Simulation summary

crystal; space group; functional; upper-to-lower edge frequency ratio of the lowest phonon band gap (machine-learning potential, 1 if no gap); MLIP zero-point energy E_ZPE [meV per atom]; S_vib (298 K, MLIP) [J/(mol K)]
orthorhombic NiCu4P2; Cmcm, orthorhombic; PET-MAD, harmonic, on a structure that the potential relaxed and DFT didn't; 1.4; 33.9; 227.5
tetragonal NiInGe; P4/nmm, tetragonal; PET-MAD, harmonic, on a structure that the potential relaxed and DFT didn't; 1; 27.5; 107.4
orthorhombic AgAuRu2Se5; Pca2_1, orthorhombic; PET-MAD, harmonic, on a structure that the potential relaxed and DFT didn't; 1; 29.4; 324.0
monoclinic K4FeTe3; P2_1/m, monoclinic; PET-OMat, harmonic, on a structure that the potential relaxed and DFT didn't; 1.63; 16.7; 396.0